First-principles data

r2SCAN+rVV10 gives the 237Np Mössbauer resonance in Rb3Cr2NpSe6 (rubidium chromium neptunium selenide) (space group C2/m) a Np Mössbauer shift δ (w.r.t. NpAl2) of 15 mm/s.
r²SCAN gives the 237Np Mössbauer resonance in NpCe2N2Se2 (space group C2/m) a Np Mössbauer shift δ (w.r.t. NpAl2) of -3 mm/s.
r²SCAN predicts that the 237Np Mössbauer spectrum of BaNp6F25 (space group R-3m) has a Np Mössbauer shift δ (w.r.t. NpAl2) of 2 mm/s.
r²SCAN predicts that the 237Np Mössbauer resonance in BaAlNpO6 (barium aluminum neptunium oxide) (space group P312) has a Np Mössbauer shift δ (w.r.t. NpAl2) of -80 mm/s, an e²qQ for Np of 49.22 mm/s, a Vzz at the Np nucleus of 25.2 ×10²¹ V/m² and an asymmetry parameter η of the Np EFG tensor of 0.00.
r²SCAN predicts that the 237Np Mössbauer spectrum of Rb2Y2NpO6 (space group C2/m) has a Np Mössbauer shift δ (w.r.t. NpAl2) of -7 mm/s.
r2SCAN+rVV10 gives the 237Np Mössbauer resonance in NpBrClF (space group R3m) a Np Mössbauer shift δ (w.r.t. NpAl2) of 35 mm/s.
r²SCAN predicts that the 237Np Mössbauer resonance in NaNpSn2I8 (sodium neptunium tin iodide) (space group P2/m) has a Np Mössbauer shift δ (w.r.t. NpAl2) of 28 mm/s.
r²SCAN gives the 237Np Mössbauer resonance in NpCr2Ge2 (neptunium chromium germanide) (space group Immm) a Np Mössbauer shift δ (w.r.t. NpAl2) of 16 mm/s.
r²SCAN predicts that the 237Np Mössbauer resonance in NpSnBr6 (neptunium tin bromide) (space group P-31c) has a Np Mössbauer shift δ (w.r.t. NpAl2) of 0.00 mm/s.